crystal	space group	case	method	cubic force at classical thermal amplitudes (% of harmonic)	percent of heat-carrying phonon scattering due to four-phonon processes	coherences' conductivity κ_C as a percentage of total lattice thermal conductivity
CuSrAs	P6_3/mmc	at T = 300 K	r2SCAN meta-GGA	20	7	2